First-principles data

Ga2Al4O9 (C2/c) (temperature: 300, bands: hse06, carriers: holes, doping: 19) was studied in AMSET (r2SCAN's bands fitted to HSE06's, with spin-orbit coupling), where its POP share of the total hole scattering rate at 300 K (pure crystal) equals 94 %, its intrinsic hole–polar-phonon scattering rate at 300 K equals 35.2 per ps, its hole mobility at p = 10¹⁹ cm⁻³ and 300 K (AMSET) equals 8 cm2/V·s, its p-type conductivity at p = 10¹⁹ cm⁻³ and 300 K (AMSET) equals 13 S/cm and its thermoelectric power from AMSET for 10¹⁹ holes/cm³ at 300 K equals 500 μV/K.